formula	symmetry	theory	width of hyperbolic range [eV]	mean interband ε2 from 800 to 2500 nm
ScNi5As	P4/mmm	DFT (r2SCAN)	0.00	38
TaW5Mo2	Pbam	DFT (r2SCAN)	0.00	27
LaScSi4	Pbam	DFT (r2SCAN)	0.00	52
LaPd15Bi4	P4/mmm	DFT (r2SCAN)	0.00	37